Computed values

| crystal | method | remark | phonon entropy S$_{ph}$ (T = 300 K) [k_B per atom] | zero-point energy [meV atom⁻¹] |
|---|---|---|---|---|
| amorphous AlYO$_x$ (Al:Y = 69:31) | r2SCAN+rVV10 | a learned potential made the glass | 1.92 | 81.5 |
| amorphous Ge–Te–Se (17 at.% Ge, 63 at.% Te and 20 at.% Se) | r2SCAN+rVV10 | a learned potential made the glass | 5.71 | 20.7 |